DFT results

- Nb5In4NiO20 (010) surface (space group No. 13): r2SCAN energy of adsorption E_ad of H bound to an anion -2.91 eV
- VZrO4 (010) surface (space group No. 13), on: anion, u: V 0: r2SCAN+U with 0 eV on V energy of adsorption E_ad of H bound to an anion -0.55 eV